First-principles data

compound & space group & case & method & remark & result & experiment \\
\hline
europium oxybromide & P4/nmm, No. 129 & - & r2SCAN+D3(BJ) & - & magnetic moment 2.00 μB/atom & - \\
Cr2 S3 Se1 & P3m1, No. 156 & (0001) biaxial strain, ε$_∥$ = +1%, ε$_⊥$ = 0 & r2SCAN+rVV10 & - & energy relative to the unstrained cell 2.620 meV/atom; mean in-plane stress, positive in tension 2.499 GPa & - \\
K2Pd2Tl & R-3m & - & r2SCAN+rVV10 & - & quadrupole coupling size (Pd) 91.0 MHz; highest NQR line (Pd) 27.3 MHz; field gradient Vzz (Tl) 49.8 ×10²¹ V/m²; field gradient's asymmetry (Tl) 0.00 & - \\
Al2 Mg3 Pt1 Y3 & P$\bar{6}$2m, No. 189 & - & DFT (r2SCAN) & - & shear modulus 38.5 GPa; Young's modulus 97.0 GPa; Poisson ratio 0.26; density 4.74 g/cm³; hydrostatic bulk modulus 67.7 GPa; universal anisotropy index 1.2 & - \\
Au1 Ba2 F1 O2 & R$\bar{3}$m, No. 166 & - & SevenNet-0 (machine-learned potential) & without LO-TO splitting & highest zone-center phonon 564 cm-1 & - \\
P2$_1$/m TiS$_3$ (001) with a C2/c BiVO$_4$ (010) overlayer & - & - & r2SCAN+rVV10 with HSE06 band edges & - & valence offset (film less substrate) -1.85 eV & - \\
Co1 Mn1 Sc1 Si2 & I$\bar{4}$m2, No. 119 & - & DFT (r2SCAN) & - & log moment slope with log volume 1.08; hydrostatic bulk modulus 140 GPa & - \\
In1 O8 Se2 Tl1 & C2/m, No. 12 & - & DFT (r2SCAN) & - & energy above hull 0.0 meV/atom; cohesive energy 3.70 eV/atom; density 5.06 g/cm³; formation energy with spin-orbit coupling -0.997 eV/atom & - \\
P6$_3$22 SrTa$_4$O$_{11}$ (11$\bar{2}$0) with a Cmc2$_1$ ZrGeTe$_4$ (010) overlayer & - & - & r2SCAN+rVV10 with HSE06 band edges & - & valence offset (film less substrate) 3.09 eV; conduction offset (film less substrate) -1.18 eV & - \\
C6H6CoNO3P & P-1, no. 2 & - & r2SCAN+rVV10 & - & electron mass (at 17° from b) 1.2 m_e; electron mass (at 12° from a) 2.9 m_e & - \\
zinc-blende ZnO & - & - & DFT (r2SCAN) & - & formation energy -1.63 eV/atom & ZnO (P63mc): formation enthalpy -348 kJ/mol (298 K) \\
Hf1 Hg1 O3 (100) surface & P2$_1$/m, No. 11 & - & the study of adsorption in HSE06+D4 (starting from r2SCAN's structures) & - & adsorption energy of OH by HSE06+D4 2.33 eV & - \\
In1 Rb2 Sr1 & P4/mmm, No. 123 & - & PET-OMat-S (machine-learned potential) & - & elastic constant C44 6.53 GPa; Poisson's ratio (Hill average) 0.258; longitudinal speed of sound in a polycrystal 2.145 km/s; transverse speed of sound in a polycrystal 1.226 km/s; elastic Debye temperature 105.8 K & - \\
Cu1 Sc1 Zr1 & Fmmm, No. 69 & - & DFT (r2SCAN) & - & computed band gap 0.00 eV & - \\
Ga4 Mg2 Sc3 & C2/m, No. 12 & - & DFT (r2SCAN) & - & states at the Fermi level per eV per atom of its element (Sc 3d) 0.95; states at the Fermi level per eV per atom of its element (Ga 4s) 0.022; states at the Fermi level per eV per atom of its element (Ga 4p) 0.28 & - \\
CaScB4 & P6/mmm & - & DFT (r2SCAN) & - & reflectance (450 nm) 35 %; reflectance (550 nm) 39 %; reflectance (633 nm) 32 %; reflectance (650 nm) 31 % & - \\
Lu1 O8 Rb1 S2 & P2/c, No. 13 & - & DFT (r2SCAN) & - & electrons per atom (filled shells, S 3p) 1.2; band centre from the valence band top (filled shells, S 3p) -6.00 eV; electrons per atom (filled shells, O 2p) 4.9; band centre from the valence band top (filled shells, O 2p) -2.71 eV & - \\
Ga2 Pt1 Rh1 Ti2 & P$\bar{6}$m2, No. 187 & biaxial ε$_∥$ = +2.4%, (0001) plane & SevenNet-l3i5 (machine-learned potential) & - & lowest optical phonon at the zone centre (negative if imaginary) 38.38 cm⁻¹ & - \\
Y3Au2Al9 & Immm & - & DFT (r2SCAN) & - & states at Fermi level with spin-orbit coupling 0.24 per eV per atom & - \\
Pmc2$_1$ ScAlN$_2$ (010) [wurtzite (10-10)] covered by Pbca HfO$_2$ (001) & - & - & r2SCAN+rVV10 & - & work of separation 2.24 J/m²; shortest distance across 2.02 Å; interface dipole 2.05 eV & - \\
Ba2 O4 Pt1 Rb1 & I4/mmm, No. 139 & - & DFT (r2SCAN) & - & quadrupole coupling size (Ba) 26.7 MHz; highest NQR line (Ba) 13.4 MHz; field gradient Vzz (O) 7.05 ×10²¹ V/m²; field gradient's asymmetry (O) 0.62; quadrupole coupling size (O) 4.37 MHz; highest NQR line (O) 1.23 MHz & - \\
ZrRh6Ga5 & Cmmm & - & DFT (r2SCAN) & - & elastic constant (C44) 86.6 GPa; elastic constant (C55) 81.7 GPa; elastic constant (C66) 109 GPa & - \\
Mg1 S5 Y4 & I4/m, No. 87 & - & DFT (r2SCAN) & - & unscreened plasma energy of free electrons 4.26 eV; least unscreened plasma energy over polarisations 3.64 eV; lowest plasmon 2.79 eV; width of clear window above plasmon 1.52 eV; plasmonic quality −ε1/ε2 at 633 nm 1.6; sunlight absorbed by an opaque piece 34 % & - \\
SnSeS & P63mc & - & r2SCAN+rVV10 shifted to the HSE06 gap & - & computed onset above band gap 0.69 eV; onset of direct absorption at 10 per μm 2.51 eV; direct absorption at 589 nm 0.55 per μm; efficiency of an ideal solar cell 0.5 μm thick by direct absorption 13.6 % & - \\